With mBEEF, we obtain for YScAl2N4 (space group P2/m) a conventional cell volume of 84.84 Å³, a number of atoms in the cell of 8 and a volume per atom of 10.61 Å³.
With PBEsol, we obtain for Na2HgSnSe4 (space group I-42m) a volume of the conventional unit cell of 396.6 Å³ and a number of formula units Z of 2.
With r2SCAN+U, we obtain for Mg2Mn3O8 (space group R-3m) a volume of the unit cell (hexagonal axes) of 395.9 Å³ and a number of formula units Z of 3.
With B3LYP, we obtain for Sm2Ti2O5S2 (space group I4/mmm) a unit cell volume (Z = 2) of 345.2 Å³.
With r2SCAN+rVV10, we obtain for ZnIn2TeS3 (space group P1) a unit-cell volume (7 atoms) of 183.2 Å³.
With r²SCAN, we obtain for Ti2PtAu (space group P4/mmm) a unit cell volume (Z = 1) of 63.26 Å³ and a volume per atom of 15.81 Å³.
Calculations on SrPb4Se4S (space group Immm) with HSE06 yield a volume of the unit cell (20 atoms) of 582.4 Å³ and a volume per atom of 29.12 Å³.
With PET-OMat-S (machine-learned potential), we obtain for Nb2MoZn (space group P4/mmm) a cell volume V of 66.88 Å³, a number of atoms in the cell of 4 and a volume per atom of 16.72 Å³.
With r²SCAN, we obtain for BaMo3O10 (barium trimolybdate) (space group P2_1/c) a unit cell volume (Z = 4) of 776.7 Å³ and a volume per atom of 13.87 Å³.
Calculations on Ca3SnSe4 (space group R-3m) with optB86b-vdW yield a unit cell volume (hexagonal axes, 24 atoms) of 630.5 Å³.
With r²SCAN, we obtain for YSb3Te6 (space group R3m) a cell volume (hexagonal axes, Z = 3) of 1030 Å³.
With PBE+U, we obtain for Ca6RhCr3O12 (space group R-3) a conventional cell volume (hexagonal axes) of 797.3 Å³, a number of atoms in the cell of 66 and a volume per atom of 12.08 Å³.
With r²SCAN, we obtain for Ta5Nb3 (space group P4/mmm) a cell volume V of 144.3 Å³, a number of formula units Z of 1 and a volume per atom of 18.04 Å³.
With PBEsol, we obtain for tetragonal yttrium orthoniobate (space group I4_1/a) a cell volume V of 291.2 Å³ and a number of formula units Z of 4.
Calculations on MgHgZnCdTe4 (space group Cm) with HSE06 yield a unit cell volume (16 atoms) of 533.4 Å³.
Calculations on Lu2CuAu (space group Fm-3m) with PBEsol yield a unit-cell volume (Z = 4) of 318.9 Å³ and a volume per atom of 19.93 Å³.
With optB88-vdW, we obtain for HfV2Si6 (space group C222) a unit cell volume (18 atoms) of 254.8 Å³.
Calculations on Sr2Au3AlGa4 (space group P-4m2) with SevenNet-l3i5 (machine-learned potential) yield a volume of the unit cell (Z = 1) of 218.4 Å³.
With PBE, we obtain for HfSi3C4 (space group R3m) a conventional cell volume (hexagonal axes, Z = 3) of 271.2 Å³ and a volume per atom of 11.30 Å³.
Calculations on CuAuO2 (space group R-3m) with r²SCAN yield a volume of the unit cell (hexagonal axes, Z = 3) of 140.5 Å³.
Calculations on GaNb3O9 (space group C2/c) with r²SCAN yield a conventional cell volume of 827.3 Å³, a number of formula units Z of 4 and a volume per atom of 15.91 Å³.
With r²SCAN, we obtain for ZrTiTc (space group I4mm) a volume of the unit cell of 106.6 Å³ and a number of formula units Z of 2.
Calculations on In2GaAs3 (space group I-4m2) with PBEsol yield a unit-cell volume (Z = 2) of 316.1 Å³.
Calculations on gamma-trilithium nitride with r²SCAN yield a cell volume of 122.2 Å³ and a number of formula units Z of 4.